Simulation summary

[rVV10] Mo2SSe2Te in Cm, sheet, 1 layer: cleaving energy = 0.4 J m⁻²
[r²SCAN+rVV10] rhombohedral PtPd2Te3Se3 in R3, rhombohedral, ultrathin sheet, 1 layer: cleaving energy = 0.6 J m⁻²